DFT results

| crystal | symmetry | system | measured | theory | remark | result |
|---|---|---|---|---|---|---|
| Ga2Te5 | I4/m | Sb on Te's site, site 8h at 0.19 0.33 0, in the growth that favours it most | - | r2SCAN+rVV10 with HSE06 band edges | further charges may be stable | E_form at the VBM (q = -1) 1.64 eV |
| Ti4ZnSbN2 | P-6m2, no. 187 | - | - | r2SCAN meta-GGA | - | Ti 3d projected DOS at the Fermi level (states/eV per Ti atom) 1.13; Zn 3d projected DOS at the Fermi level (states/eV per Zn atom) 0.010; Sb 5s projected DOS at the Fermi level (states/eV per Sb atom) 0.012; Sb 5p projected DOS at the Fermi level (states/eV per Sb atom) 0.51; N 2p projected DOS at the Fermi level (states/eV per N atom) 0.050 |
| Ni4Ag3 | I4/mmm, no. 139 | - | - | BEEF-vdW | - | average DOS within approximately ±0.2 eV of the Fermi level 1.212 states/eV per atom; spin polarization near the Fermi level -69.48 %; largest single-site spin moment (m_max) 0.556 μ_B |
| BaPt6Al12 | R-3m, no. 166 | - | - | r2SCAN meta-GGA | - | wavelength of the reflectance dip 480 nm; reflectance at the local minimum of the reflection spectrum 51 % |
| Sn3Si5GeC3 | Cm, no. 8 | -3% biaxial strain in the (001) plane | - | GGA-PBEsol | - | mean atomic volume 17.3 Å^3/atom |
| CsMo3Br3Cl4 | P-31c | - | - | r2SCAN+U+rVV10 | - | Pugh's ratio B/G 2.22; longitudinal wave speed cL 2.38 km/s; sound velocity vT (shear mode) 1.26 km/s; average speed of sound 1.41 km/s; T_Debye 137 K; κL,min 0.29 W/m-K |
| Hf2Mn3Si | C2/m, no. 12 | - | - | r2SCAN + spin-orbit coupling | - | spin part of the magnetisation 0.21 T |
| Sc2Mn4Si5 | Ibam | - | - | r2SCAN meta-GGA | - | Sc 3d projected DOS at the Fermi level (states/eV per Sc atom) 0.41; Mn 3d projected DOS at the Fermi level (states/eV per Mn atom) 0.50; Si 3p projected DOS at the Fermi level (states/eV per Si atom) 0.12 |
| magnesium silicon diphosphide | Pna21, no. 33 | mobile electrons | - | r2SCAN + spin-orbit coupling | - | Seebeck coefficient at 600 K and a carrier concentration of 1e+18 cm⁻³ -692 uV/K; Seebeck coefficient at 600 K and a carrier concentration of 1e+19 cm⁻³ -494 uV/K; Seebeck coefficient at 600 K and a carrier concentration of 1e+20 cm⁻³ -300 uV/K; Seebeck coefficient at 600 K and a carrier concentration of 1e+21 cm⁻³ -121 uV/K |
| rutile WO2 | P42/mnm | - | WO2 (P21/c): formation enthalpy -570.66 kJ/mol (298 K) | DFT-LDA | doubtful: it includes the strain energy of another functional's geometry | formation energy from the elements -2.29 eV/atom |
| Cs2AgNbO4 | I-4, no. 82 | - | - | r2SCAN meta-GGA | - | energy separation ΔE to the next valence band 0.48 eV |
| TiPtCoCu | P21/m, no. 11 | - | - | PET-OMat-S (machine-learned potential) | - | mean atomic volume 13.3 Å^3/atom |